At the DFT-PBEsol level, V₃MoO₆ (space group R3, #146) (remark: other calculations of this phase find no net moment) shows a total magnetic moment of 3.08 μB/formula unit. At the r2SCAN+rVV10 level, LiBa₂Rh (space group R3m, #160) shows a total magnetic moment of 0.00 μB/formula unit. At the DFT-HSE06 level, Na₈SrZnW₂N₈ (space group C2, #5) shows a total magnetic moment of 0.00 μB/formula unit. According to optB88-vdW, rock-salt EuTe (space group Fm3̄m, #225) has a total magnetic moment of 7.0 μB/formula unit.